Computed values

Pd₃CoPtNi₅ (space group Pm)
functional: BEEF-vdW
remark: another spin order may be lower
magnetic moment: 6.37 μB per formula unit

LiMgIrSn (space group F-43m)
functional: DFT-r2SCAN
total magnetic moment per formula unit: 0.00 μB